DFT results

Hf2Ni2AlBi (I-42d, tetragonal) / r2SCAN shifted to the HSE06 gap / ordinary-ray index of refraction at a wavelength of 589 nm 4.49 / refractive index along the c axis at 589 nm 4.71
Ti(IO3)2F2 (P21, monoclinic) / r2SCAN+rVV10 / Ti-site Vzz -1.93 ×10²¹ V/m² / titanium electric field gradient (EFG) asymmetry parameter 0.95 / absolute value of eQV_zz/h at the titanium nucleus 11.6 MHz / maximum titanium nuclear quadrupole resonance (NQR) frequency 2.24 MHz